Simulation summary

| Formula | Space group | Functional | CIELAB lightness | CIE a* | Colour coordinate b* | Colour coordinate C* (CIELAB) |
|---|---|---|---|---|---|---|
| CaMo$_2$Si$_2$C | P4/mmm, #123 | DFT-r2SCAN | 79 | 1 | 9 | 9 |
| Hf6PtAu | Pm-3 | DFT-r2SCAN | 86 | -4 | 6 | 7 |
| intermetallic Sc$_4$Pd$_3$Ga$_{16}$ | P4/mmm, #123 | DFT-r2SCAN | 83 | 1 | 1 | 1 |
| intermetallic BaRuZn$_2$Ga | P4/mmm, #123 | DFT-r2SCAN | 66 | -2 | 2 | 2 |
| intermetallic Hf$_2$ZnGa$_3$ | Cmmm, #65 | DFT-r2SCAN | 77 | 0.00 | -1 | 1 |
| intermetallic Nb$_6$WSn | Pm$\bar{3}$, #200 | DFT-r2SCAN | 82 | 0.00 | 2 | 2 |
| ZnInSnS$_4$ (zinc indium tin sulfide) | Imma, #74 | DFT-r2SCAN | 56 | -3 | -7 | 7 |
| intermetallic Nb$_6$MoRu | Pm$\bar{3}$, #200 | DFT-r2SCAN | 86 | -1 | 2 | 2 |
| Pt2Te | Cmcm | r2SCAN+rVV10 | 79 | 1 | 2 | 3 |
| ordered ScPd$_2$Ga$_{0.5}$Al$_{0.5}$ | P4/mmm, #123 | DFT-r2SCAN | 69 | 19 | 8 | 20 |
| intermetallic Zr$_5$Mn$_4$Fe | P4/mmm, #123 | DFT-r2SCAN | 73 | 2 | 2 | 3 |
| La$_2$Pd$_4$Ge$_3$Sb | P$\bar{4}$m2, #115 | DFT-r2SCAN | 75 | -5 | 10 | 12 |
| AuRh2Se4 | Fd-3m | DFT-r2SCAN | 73 | -2 | -4 | 4 |
| intermetallic V$_6$MnFe | P4/mmm, #123 | DFT-r2SCAN | 83 | -3 | 3 | 5 |
| Ba3Au2In4 | C2/m | DFT-r2SCAN | 80 | -1 | 9 | 9 |
| Sc$_2$FeAuC (scandium iron gold carbide) | P4/mmm, #123 | DFT-r2SCAN | 73 | -3 | 3 | 4 |
| Sr$_2$Ir$_4$InSb$_3$ (strontium iridium indium antimonide) | P$\bar{4}$m2, #115 | DFT-r2SCAN | 76 | -1 | 8 | 8 |
| intermetallic La$_2$MgCu$_3$Zn$_4$ | P$\bar{4}$m2, #115 | DFT-r2SCAN | 82 | -1 | 3 | 3 |
| Ta$_5$P$_4$ (tantalum phosphide) | I4/m, #87 | DFT-r2SCAN | 75 | 1 | 4 | 5 |
| TiTaB$_4$ (titanium tantalum boride) | P6/mmm, #191 | DFT-r2SCAN | 78 | 4 | 7 | 8 |
| HfTa2Mo | Immm | DFT-r2SCAN | 76 | 3 | 2 | 3 |
| Ba$_6$Bi$_2$NF | Fm$\bar{3}$m, #225 | r2SCAN+rVV10 | 59 | -4 | -12 | 13 |
| CoNi2ZnN | P4/mmm | DFT-r2SCAN | 70 | 1 | 6 | 6 |
| intermetallic Sc$_3$Ir$_4$Sn | R$\bar{3}$m, #166 | DFT-r2SCAN | 74 | 0.00 | 9 | 9 |